Calculated properties

r2SCAN+rVV10 gives Sr₅Sb₃O (I4/mcm, #140) a distance to the next valence band of its spin of 0.15 eV. DFT-r2SCAN predicts that Hg2PdPuO6 (C2/m) has a distance to the next valence band of its spin of 0.00 eV.